First-principles data

Q: What does r²SCAN+rVV10 give for ZnSnSiO5 (Pnma)?
A: The unit cell volume is 394.9 Å³ and the number of atoms in the cell is 32.

Task: estimate the r²SCAN result for Mn6BeB2 (I4/mcm).
Answer: unit cell volume 350.3 Å³, number of atoms in the cell 36 and volume per atom 9.730 Å³

Task: estimate the r²SCAN result for TiRh2Sn (Fmmm).
Answer: unit cell volume (Z = 4) 248.2 Å³

Q: What does r²SCAN give for BaPdPb (Pnma)?
A: The unit cell volume (Z = 4) is 337.9 Å³.

Q: What does GGA-PBEsol give for In2GaSb3 (C2/m)?
A: The unit cell volume (12 atoms) is 312.3 Å³ and the volume per atom is 26.03 Å³.

Q: What does r²SCAN+SOC give for Y2WMo (P4mm)?
A: The unit cell volume is 92.64 Å³, the number of atoms in the cell is 4 and the volume per atom is 23.16 Å³.

Q: What does EAM (force field) give for wolfram (P63/mmc) (remark: doubtful: it relaxed to a cell whose proportions differ from the given one's by over 8%)?
A: The unit cell volume is 35.02 Å³, the number of atoms in the cell is 2 and the volume per atom is 17.51 Å³.

Task: estimate the r²SCAN result for Zr4NbNi4P4 (I4/m).
Answer: unit cell volume 376.7 Å³ and number of atoms in the cell 26